Task: estimate the the RPA on the bulk modulus (on r²SCAN's orbitals) result for orthorhombic Cd2HgPt3 [Cmcm].
Answer: B_RPA 181 GPa